Computed values

## hexagonal Li$_{3}$Sb (P6$_{3}$/mmc)
PBEsol results
elastic stiffness constant C$_{33}$: 76.50 GPa
elastic stiffness constant C$_{44}$: 16.31 GPa
highest zone-center phonon frequency of the computed cell: 424.6 cm^-1
polycrystalline Poisson's ratio ν (Hill average): 0.172
longitudinal wave velocity of the polycrystalline aggregate: 4.537 km s⁻¹
polycrystalline transverse sound velocity: 2.856 km s⁻¹

## BaGaGeH (P3m1)
PBEsol results
elastic stiffness constant C$_{33}$: 62.69 GPa
elastic stiffness constant C$_{44}$: 42.76 GPa
polycrystalline Poisson's ratio ν (Hill average): 0.187
longitudinal wave velocity of the polycrystalline aggregate: 4.211 km s⁻¹
polycrystalline transverse sound velocity: 2.613 km s⁻¹
Debye temperature from elastic constants: 313.1 K